Computed values

Q: What does r2SCAN+D3(BJ) give for VSn2TaTe7Se (No. 6)?
A: The conventional cell volume is 349.0 Å³, the number of atoms in the cell is 12 and the volume per atom is 29.08 Å³.

Task: estimate the DFT (r2SCAN) result for InSb2Se4I (No. 12).
Answer: conventional cell volume (16 atoms) 582.9 Å³ and volume per atom 36.43 Å³

Task: estimate the MACE-MPA-0 (machine-learned potential) result for Sr2ScIn3O8 (R-3m).
Answer: conventional cell volume (hexagonal axes) 649.6 Å³ and number of formula units Z 3

Task: estimate the PBE+D3(BJ) result for WTiS2Se2 (No. 8).
Answer: conventional cell volume (12 atoms) 226.7 Å³

Task: estimate the rVV10 result for GeSc2Se2Te2 (No. 166).
Answer: conventional cell volume (hexagonal axes) 595.2 Å³ and number of atoms in the cell 21

Task: estimate the r2SCAN+rVV10 result for CaBi2O5 (No. 61).
Answer: conventional cell volume (64 atoms) 967.7 Å³ and volume per atom 15.12 Å³

Q: What does BEEF-vdW give for LaScCu2Ni2 (No. 164)?
A: The conventional cell volume (6 atoms) is 107.9 Å³.

Q: What does r2SCAN+rVV10 give for YOS (No. 164)?
A: The conventional cell volume is 106.6 Å³ and the number of formula units Z is 2.

Task: estimate the r2SCAN+rVV10 result for Ca4GeBr4 (No. 12).
Answer: conventional cell volume (Z = 2) 541.6 Å³ and volume per atom 30.09 Å³

Q: What does DFT (LDA) give for CaC2-type barium dicarbide?
A: The conventional cell volume (Z = 2) is 130.0 Å³ and the volume per atom is 21.67 Å³.

Task: estimate the EAM (force field) result for W5Ta2Mo2 (No. 71).
Answer: conventional cell volume (Z = 2) 292.2 Å³

Q: What does CHGNet 0.3.0 (machine-learned potential) give for tetragonal calcium titanium trioxide?
A: The conventional cell volume is 230.3 Å³, the number of atoms in the cell is 20 and the volume per atom is 11.52 Å³.

Task: estimate the DFT (PBEsol) result for Al2O3 (aluminum(III) oxide) (No. 194).
Answer: conventional cell volume (10 atoms) 91.04 Å³

Task: estimate the DFT (PBE) result for Heusler Co2MnGa.
Answer: conventional cell volume (16 atoms) 186.7 Å³

Q: What does GFN1-xTB (tight binding) give for SnGe (No. 25)?
A: The conventional cell volume is 226.7 Å³ and the number of formula units Z is 4.

Q: What does DFT (PBEsol) give for AgCu (No. 166)?
A: The conventional cell volume (hexagonal axes) is 85.53 Å³ and the number of formula units Z is 3.